crystal, space group, case, theory, remark, result
LiZrIrPb, F-43m, -, PET-MAD-S 1.6 (machine-learned potential), -, longitudinal speed of sound in a polycrystal 3.959 km/s; transverse speed of sound in a polycrystal 1.898 km/s; elastic Debye temperature 244.1 K
Ga2SiS, I-42d, Gd_Ga defect, r2SCAN with HSE06 band edges, 4f levels left out, transition level above valence band (0/-1) 2.02 eV